At the hybrid DFT (HSE06) level, stannite Cu2ZnGeS4 (I-42m) shows a ΔE_f of -0.57 eV/atom.

According to hybrid DFT (HSE06), MgScNi (P-62m) (remark: doubtful: it includes the strain energy of another functional's geometry) has a ΔE_f of -0.26 eV/atom.

According to hybrid DFT (HSE06), BaGaGe (P-6m2) (remark: doubtful: it includes the strain energy of another functional's geometry) has a ΔE_f of -0.58 eV/atom.

According to MS2, CuAgAl2Te4 (P1) (remark: doubtful: it includes the strain energy of another functional's geometry) has a ΔE_f of -0.30 eV/atom.

At the DFT (r2SCAN) level, Ti4MoNi3 (P4/mmm) shows a ΔE_f of -0.32 eV/atom.

According to DFT (r2SCAN), SrTi3Ag5 (Cmcm) has a ΔE_f of -0.08 eV/atom.

At the DFT (r2SCAN) level, ScPd4Sn (C2/m) shows a ΔE_f of -0.70 eV/atom.

At the DFT (r2SCAN) level, BaAu2AlSn (P4/nmm) shows a ΔE_f of -0.66 eV/atom.